Computed values

Formula & Space group & Case & Theory & Remark & Highest Γ-point phonon frequency [1/cm] \\
\hline
rhombohedral GaAlN$_{2}$ & R3m, #160 & - & PBEsol & without LO-TO splitting & 707 \\
orthorhombic Al$_{4}$N$_{3}$As & Pmm2, #25 & - & PET-OMAD-S (machine-learned potential) & without LO-TO splitting & 674 \\
cubic PdCuSc$_{2}$ & Fm-3m, #225 & using the PdCuAl$_{2}$ cell parameters & vdW-DF2 & without LO-TO splitting & 293 \\
orthorhombic AuCu$_{3}$In$_{2}$ & Amm2, #38 & - & MACE-MPA-0 (machine-learned potential) & without LO-TO splitting & 180 \\
ullmannite-type PdSbS & - & - & r2SCAN & without LO-TO splitting & 288 \\
cubic MgAgCuIn & F-43m, #216 & - & PET-OMat-S (machine-learned potential) & without LO-TO splitting & 207 \\
Li2FeScSi4O12 & C2 & - & r²SCAN+U & without LO-TO splitting & 1090 \\
hexagonal UHg$_{2}$ & P6/mmm, #191 & +3.6% (0001) biaxial strain & HSE06 & without LO-TO splitting & 94 \\
tetragonal Ta$_{8}$Ag & I4/mmm, #139 & - & EAM (force field) & without LO-TO splitting & 160 \\
orthorhombic MgTe$_{2}$O$_{5}$ & Pbcn, #60 & - & r²SCANh & without LO-TO splitting & 833 \\
tetragonal Rb$_{2}$MgCl$_{2}$Br$_{2}$ & I4/mmm, #139 & - & LDA & without LO-TO splitting & 316 \\
Hg5ZnS2Te4 & P3m1 & on the lattice of Cd5ZnS2Te4 & r2SCAN & without LO-TO splitting & 299 \\
tetragonal NbRh$_{3}$Al$_{2}$ & P4/mmm, #123 & using the NbRh$_{3}$Ga$_{2}$ cell parameters & SevenNet-0 (machine-learned potential) & without LO-TO splitting & 354 \\
rhombohedral YSc$_{2}$InN$_{4}$ & R3m, #160 & - & MACE-MPA-0+D3(BJ) (machine-learned potential) & without LO-TO splitting & 593 \\
tetragonal HgCdTe$_{2}$ & P-4m2, #115 & - & r²SCAN+rVV10 & without LO-TO splitting & 148 \\
tetragonal BaEu$_{2}$PtO$_{5}$ & P-4b2, #117 & - & PBEsol+U & without LO-TO splitting & 723 \\
rhombohedral CaYAsSe & R3m, #160 & - & r²SCAN+rVV10 & without LO-TO splitting & 237 \\
tetragonal Hf$_{2}$TiNi$_{4}$Sb$_{4}$ & I-42m, #121 & - & r2SCAN & without LO-TO splitting & 257 \\
Pt5Sn & P-62m & - & HSEsol & without LO-TO splitting & 182 \\
Li2InAlSe2S2 & C2 & - & r2SCAN & without LO-TO splitting & 443 \\
LaMo2Si2C & P4/mmm & +0.8% uniaxial strain along [110] & HSE06 & without LO-TO splitting & 521 \\
monoclinic Gd$_{2}$MgIrO$_{6}$ & P2$_{1}$/c, #14 & - & r2SCAN & without LO-TO splitting & 684 \\
hexagonal WV$_{3}$S$_{8}$ & P-6m2, #187 & using the WMo$_{3}$S$_{8}$ cell parameters & rVV10 & without LO-TO splitting & 409 \\
hexagonal Ru$_{3}$Zn & P-6m2, #187 & +2% (10-10) biaxial strain & PET-OMat-S (machine-learned potential) & without LO-TO splitting & 266 \\
cubic ScRuRhGa & F-43m, #216 & - & LDA & without LO-TO splitting & 248 \\
Ni2W(CN)8 & I4/mcm, No. 140 & - & r2SCAN & without LO-TO splitting & 2261 \\
Mn4TlAl & Cmmm & - & PET-OMat-S (machine-learned potential) & without LO-TO splitting & 340 \\
CeSe2S & P21/m, No. 11 & - & r²SCAN+rVV10 & without LO-TO splitting & 300 \\
monoclinic AuAlS$_{2}$ & P2/c, #13 & uniaxial strain ε = +0.75% along [001] & HSE06 & without LO-TO splitting & 442 \\
Ga2BAlN3As & Pm & - & r2SCAN & without LO-TO splitting & 858 \\
orthorhombic InGa$_{4}$AlN$_{6}$ & Pmm2, #25 & - & PET-MAD-S 1.6 (machine-learned potential) & without LO-TO splitting & 757 \\
orthorhombic Zr$_{6}$NO$_{2}$ & Pnnm, #58 & - & MACE-MPA-0 (machine-learned potential) & without LO-TO splitting & 446 \\